First-principles data

PBEsol run on hexagonal GaN finished: cell volume (Z = 2) = 45.49 Å³